Computed values

1. double perovskite La2MgO6Pt, Sm_La center, in the growth that favours it most: r²SCAN with HSE06 band edges (remark: further charges may be stable) formation energy (charge 0, Fermi level at VBM) 0.15 eV